First-principles data

NiO [R-3m] by PET-OMat-S (machine-learned potential) → cell volume V (hexagonal axes, 6 atoms) 56.57 Å³